DFT results

Calculations on AgZnVO4 [I-4, #82] with r2SCAN meta-GGA (remark: signs depend on the cell's orientation) yield a purely electronic Pockels coefficient r13 of -1.16 pm/V, a purely electronic Pockels coefficient r41 of 1.89 pm/V, a purely electronic Pockels coefficient r63 of 2.08 pm/V and a purely electronic Pockels coefficient r51 of -1.05 pm/V.

Calculations on a Ti3Ni4Zn(01-12) slab [R-3m, #166] (outermost layer Ni, subsurface 2 Ti) with r2SCAN meta-GGA yield an E_vac − E_F of 3.67 eV.

With HISS, we obtain for Sc2Se2Te [Immm, #71] a bulk modulus B of 49 GPa.

With r2SCAN+rVV10, we obtain for AlTe2 [C2/m, #12] an E_above_hull of 99 meV/atom, a cohesive energy of the solid of 3.26 eV/atom, a ρ_calc of 5.12 g cm⁻³ and an energy of formation including the spin-orbit interaction of -0.338 eV/atom.